* Sc3ZnAl7Ge (P-1): r2SCAN calculated band gap 0.00 eV